| Formula | Space group | Method | Contrast of the mask's dense lines [%] | Mask's difference in best focus between two pitches [nm] |
|---|---|---|---|---|
| ordered Hf0.5Ti0.5Pt2Zn | P4/mmm, No. 123 | Meep, on r2SCAN | 94.3 | 7.3 |